gallium aluminum phosphide (GaAl3P4) in #186 by DFT-HSE06 → unit cell volume (16 atoms) 328.2 Å³
silver cadmium gallium sulfide (AgCd2GaS4) in #121 by PET-MAD-S 1.6+D3(BJ) (machine-learned potential) → unit cell volume (Z = 2) 368.4 Å³
Ir2Au3 in Immm by MACE-MPA-0 (machine-learned potential) → unit cell volume 163.9 Å³, number of atoms in the cell 10
intermetallic LuYNi2In in #38 by DFT-PBEsol → unit cell volume 191.4 Å³, number of formula units Z 2